Computed values

Task: estimate the PET-OMAD-S (machine-learned potential) result for VRhSn (space group F-43m) (remark: without LO-TO splitting).
Answer: highest zone-center phonon frequency 237 cm⁻¹

Task: estimate the GFN1-xTB (tight binding) result for InGa2AlP4 (space group I-4).
Answer: volume 22.8 Å³ per atom

Task: estimate the r2SCAN+SOC result for Ag2SnSe3 (space group Imm2) (remark: The undoped crystal's own electrons and holes change the coefficient by 10 μV/K or more up to 10²⁰ per cm³ at 300 K, up to 10²⁰ at 600 K and up to 10²⁰ at 900 K, and the second set's often at heavier doping and lower temperature too. Those values, of which some even have their sign reversed, hang on the overlap, and on giving electrons and holes the same relaxation time. r2SCAN can close a real gap).
Answer: undoped Seebeck coefficient with scattering by density of states (300 K) -73 μV/K, undoped Seebeck coefficient with scattering by density of states (600 K) -43 μV/K and undoped Seebeck coefficient with scattering by density of states (900 K) -35 μV/K

Task: estimate the r²SCAN result for a (111)-oriented surface of LaTiBi (space group P4/nmm).
Answer: surface energy 0.80 J/m²

Experimentally, MnO2 (phase not stated) has a density of 5026 kg/m³ (298 K).
Q: What does r2SCAN+U+rVV10 give for manganese dioxide (MnO2) (space group R-3m)?
A: The energy above hull is 72 meV/atom and the density is 4.61 g/cm³.

Q: What does MS0 give for CrZn3 (space group I4/mmm) ((110)-layered antiferromagnetic order) (remark: doubtful: it includes the strain energy of another functional's geometry)?
A: The energy relative to the ferromagnetic start is 22.18 meV per Cr atom.

Q: What does r2SCANh give for BiGaO3 (space group R3c)?
A: The calculated band gap is 4.34 eV.

Task: estimate the r²SCAN result for Hf3Pd2Cu (space group P4/mmm).
Answer: states at Fermi level with spin-orbit coupling 0.85 per eV per atom

Q: What does HSE06 give for FrYbSe2 (space group R-3m)?
A: The sizes of the largest moments within atomic spheres (Yb) is 0.96 μB.

Q: What does r2SCAN+rVV10 give for AgNbS2 (space group R3m)?
A: The formation energy is -0.94 eV per atom.

Q: What does r²SCAN give for Nb6AuAl (space group Pm-3)?
A: The mean Bader charge (Nb) is 0.33 e, the mean Bader charge (Au) is -1.82 e and the mean Bader charge (Al) is -0.15 e.

Q: What does r2SCAN with HSE06 band edges give for a titanium-on-niobium substitution in indium niobate (InNbO4) (space group C2/m) (remark: further charges may be stable)?
A: The emission width at 300 K (electron capture at charge 0) is 0.72 eV.

Q: What does r2SCAN+U give for KTl2UBr6 (space group R3)?
A: The formation energy is -1.51 eV per atom.

Q: What does r²SCAN give for Ca2AuZn (space group P21/m)?
A: The mean Bader charge (Ca) is 1.35 e, the mean Bader charge (Au) is -1.83 e and the mean Bader charge (Zn) is -0.88 e.

Q: What does r2SCAN+rVV10 with HSE06 band edges give for a carbon-on-nitrogen substitution in SrCa2BiN (space group P4/mmm) (in the growth environment that most promotes this defect)?
A: The formation energy with Fermi level in mid gap is 1.44 eV.

Task: estimate the r2SCAN+rVV10 result for a random solid solution of Cu2CdGeTe3.6Se0.4 (space group I-42m).
Answer: mixing energy 5.0 meV/atom, interaction parameter 0.111 eV per shared site, density 6.04 g/cm³ and volume above Vegard's law 0.0 %

Q: What does r²SCAN give for Sc2PdAu (space group P4/mmm)?
A: The permittivity at 633 nm (ε1) is -3.9 and the permittivity at 633 nm (ε2) is 4.8.

Q: What does PET-MAD-S 1.6 (machine-learned potential) give for Zr6RuRh (space group I4/mmm)?
A: The volume is 20.4 Å³ per atom.

In the lab, BaSnO3 (cubic, Pm-3m) shows a shear modulus of 99.9 GPa (ceramic, 298 K, about 95% dense) and a Young's modulus of 244 GPa (ceramic).
Q: What does r²SCAN give for barium stannate (BaSnO3) (space group C2/c)?
A: The shear modulus is 25 GPa and the Young's modulus is 65 GPa.

Q: What does r²SCAN give for Nb3W4Mo (space group P4/mmm)?
A: The bulk modulus is 258 GPa.

Q: What does MACE-MPA-0 (machine-learned potential) give for TiV2W (space group Immm) (ε_biax = -3% in the (100) plane, all other strains zero)?
A: The energy relative to the unstrained cell is 35.62 meV/atom and the mean in-plane stress, positive in tension is -13.79 GPa.

Q: What does r2SCAN+rVV10 give for Ba3MgUS6 (space group R-3c) (300 K)?
A: The frequency below which heat is carried in 100 nm grains (50%) is 47 cm-1 and the frequency below which heat is carried in 100 nm grains (90%) is 143 cm-1.

When PdAl (R-3) is measured, the density is 7.75 g/cm³ (rhombohedral, 298 K, X-ray density, X-ray diffraction).
Q: What does r²SCAN give for rhombohedral PdAl?
A: The shear modulus is 71.7 GPa, the Young's modulus is 188 GPa, the Poisson ratio is 0.31, the density is 7.73 g/cm³, the hydrostatic bulk modulus is 166 GPa and the universal anisotropy index is 0.43.

Task: estimate the r²SCAN result for Eu8In3 (space group P-1).
Answer: electrons per atom (filled shells, In 5p) 2.4 and band centre from the Fermi level (filled shells, In 5p) -0.98 eV